Within HSE06, Er at the Ag position in Ag3AuSeS (space group I2_13) (at (0.86, 0, 0.25) on the 12b Wyckoff position) (remark: further charges may be stable; 4f levels left out) is found to have an E(2+/1+) - E_VBM of 0.98 eV, an E_CBM - E(2+/1+) of 0.03 eV, an E(1+/0) - E_VBM of 1.00 eV and an E_CBM - E(1+/0) of 0.00 eV. Within r2SCAN+SOC, TiMo2Se4S2 (space group P3m1) (remark: The undoped crystal's own electrons and holes change the coefficient by 10 μV/K or more up to 10²⁰ per cm³ at 300 K, up to 10²⁰ at 600 K and up to 10²¹ at 900 K, and the second set's often at heavier doping and lower temperature too. Those values, of which some even have their sign reversed, hang on the overlap, and on giving electrons and holes the same relaxation time. r2SCAN can close a real gap. HSE06 gives these bands a gap of 0.05 eV) is found to have an intrinsic S at T = 300 K (DOS scattering model) of 89 μV K⁻¹, an intrinsic S at T = 600 K (DOS scattering model) of 57 μV K⁻¹ and an intrinsic S at T = 900 K (DOS scattering model) of 49 μV K⁻¹. MgZn5O6 (space group P-3m1) (+1% strain along the [0001] axis, no transverse cell relaxation) was studied in B3LYP, where its computed Eg (direct) equals 3.453 eV. HfVAl2 (space group I4/mmm) was studied in PBEsol, where its lowest ω_opt(Γ) (< 0 if imaginary) equals 92.32 cm⁻¹, its ab-plane electron-phonon resistivity at 300 K equals 21.46 micro-ohm cm, its ρph(300 K) along c equals 24.01 micro-ohm cm, its electron-phonon coupling parameter equals 0.420 and its electron mean free path at 300 K equals 6.417 nm. Within r2SCAN, the (001) surface of Mg5Se4S (space group Immm) (ending in half a plane of MgSe over Se, from the bulk band edges) is found to have a surface EA of 2.84 eV. Hf4N4At3Br (space group Fmm2) was studied in PET-MAD-S 1.6+D3(BJ) (machine-learned potential), where its K0 equals 43 GPa. TaNb2Al2 (space group P4/mbm) was studied in r2SCAN, where its intensity reflection coefficient at 450 nm equals 48 %, its intensity reflection coefficient at 550 nm equals 48 %, its intensity reflection coefficient at 633 nm equals 48 % and its intensity reflection coefficient at 650 nm equals 49 %. Sr3Pd2Ag9 (space group Immm) was studied in r2SCAN, where its unscreened free-carrier plasma energy ħω_p equals 4.65 eV, its minimum unscreened plasma energy over polarizations equals 4.43 eV, its lowest plasmon energy equals 7.36 eV, its Q_LSP (−ε′/ε″) at 633 nm equals 0.94, its absorptance averaged over the solar spectrum in the opaque limit equals 33 % and its VLT (10 nm film) equals 46 %. MgCN2 (space group R-3m) (+0.75% biaxial strain in the (0001) plane) was studied in HSE12, where its computed Eg (direct) equals 6.206 eV. Within r2SCAN, AgZnPO4 (space group I-4) is found to have a ΔHf of -1.79 eV per atom. Si on the Y site complexed with an Y vacancy (SiY–VY) in C-type yttrium oxide was studied in PBE0 (remark: the host may rearrange around Si_Y–v_Y(-4); Si_Y–v_Y(-4) may not be converged), where its E(2−/4−) - E_VBM equals 5.68 eV. TiFe2Zn (space group P4/mmm) (constrained to the TiFe2Cd lattice) was studied in WC (remark: doubtful), where its density of states within about 0.2 eV of the Fermi energy equals 1.110 states/eV per atom, its avg. Fermi velocity vF equals 2.036 10⁵ m/s, its spin polarization near the Fermi level equals -51.12 % and its largest single-site spin moment (m_max) equals 2.299 μB. Within an estimate of Ce³⁺'s light (r2SCAN+U ΔSCF and a learned potential's force constants), LaYO3 (space group R-3) is found to have a Ce(III) luminescence Stokes shift (est.) of 0.51 eV and an est. emission FWHM per band (Ce³⁺ doublet, 300 K) of 306 meV. Within r2SCAN, BaPdAs2 (space group Cmcm) is found to have a n(Ba 5p) per atom summed over filled states of 6.0, an EF-referenced center of mass of the occupied Ba 5p partial DOS of -13.38 eV, a n(Pd 4d) per atom summed over filled states of 9.2, an EF-referenced center of mass of the occupied Pd 4d partial DOS of -3.33 eV, a n(As 4s) per atom summed over filled states of 1.8 and an EF-referenced center of mass of the occupied As 4s partial DOS of -10.81 eV. ordered ZnSn0.5Si0.5As2 (space group I-42m) (ε_biax = +1.6% in the (001) plane) was studied in r2SCAN, where its computed VBM–CBM gap equals 0.30 eV. Within HSE06, a P-on-Ga substitution in amorphous indium-gallium-zinc-oxygen (14.3 at.% In, 14.3 at.% Ga, 14.3 at.% Zn and 57.1 at.% O) (mean over sites) (remark: this method failed its lab check; a learned potential made the glass; only 3 of 6 sites gave a value; often metastable; the carrier often lies away from the defect) is found to have an E(2+/0) - E_VBM of 3.03 eV and an E_CBM - E(2+/0) of -0.28 eV.